DFT results

compound; space group; case; theory; average frequency-normalised phonon broadening at 300 K at the r2SCAN level [%]; proportion of κ_L due to wave-like phonon tunnelling at 300 K (Boltzmann equation, r2SCAN) [%]
GaLu3SrSiO9; P2_1/c; temperature: 300; Boltzmann equation in r2SCAN; 3.3; 28.00